Q: What does r²SCAN give for orthorhombic BeSiAsP (I212121, No. 24)?
A: The maximum squared thickness-shear coupling factor is 0.4 %, the highest transverse thin-film piezoelectric coefficient e_31,f is 0.18 C/m² and the energy harvesting figure of merit in the optimum orientation is 0.4 GPa.

Q: What does r²SCAN give for orthorhombic lead aluminate (Ama2, No. 40)?
A: The maximum squared thickness-shear coupling factor is 15.8 %, the highest transverse thin-film piezoelectric coefficient e_31,f is 0.98 C/m² and the energy harvesting figure of merit in the optimum orientation is 9.2 GPa.

Task: estimate the r²SCAN result for AgCuIn2S4 (I-4).
Answer: maximum squared thickness-shear coupling factor 2.8 %, highest transverse thin-film piezoelectric coefficient e_31,f 0.32 C/m² and energy harvesting figure of merit in the optimum orientation 1.0 GPa